Calculated properties

| crystal | symmetry | functional | result |
|---|---|---|---|
| argyrodite Ag₇PS₆ | - | DFT (r2SCAN) | average QTAIM atomic volume of Ag 19.6 Å3; average QTAIM atomic volume of P 10.5 Å3; average QTAIM atomic volume of S 22.7 Å3 |
| orthorhombic RuY₂La | #62 | DFT (r2SCAN) | average QTAIM atomic volume of La 29.1 Å3; average QTAIM atomic volume of Y 23.7 Å3; average QTAIM atomic volume of Ru 37.0 Å3 |
| trigonal Pt₂IrMg₇ | #156 | DFT (r2SCAN) | average QTAIM atomic volume of Mg 6.7 Å3; average QTAIM atomic volume of Ir 47.6 Å3; average QTAIM atomic volume of Pt 47.0 Å3 |
| tetragonal ZnPt₂Zr₂ | #127 | DFT (r2SCAN) | average QTAIM atomic volume of Zr 13.6 Å3; average QTAIM atomic volume of Pt 24.1 Å3; average QTAIM atomic volume of Zn 18.0 Å3 |
| triclinic C₂₄H₄₀O₆ | #2 | r2SCAN+rVV10 | average QTAIM atomic volume of C 8.0 Å3; average QTAIM atomic volume of H 6.5 Å3; average QTAIM atomic volume of O 15.3 Å3 |
| cubic FeSi₆₄ | #215 | DFT (r2SCAN) | average QTAIM atomic volume of Fe 12.6 Å3; average QTAIM atomic volume of Si 20.0 Å3 |
| tetragonal Ga₂InSc₂ | #127 | DFT (r2SCAN) | average QTAIM atomic volume of Sc 12.6 Å3; average QTAIM atomic volume of In 26.7 Å3; average QTAIM atomic volume of Ga 23.7 Å3 |
| tetragonal Ni₄HfCaSi₄ | #123 | DFT (r2SCAN) | average QTAIM atomic volume of Ca 12.1 Å3; average QTAIM atomic volume of Hf 13.9 Å3; average QTAIM atomic volume of Ni 13.7 Å3; average QTAIM atomic volume of Si 15.3 Å3 |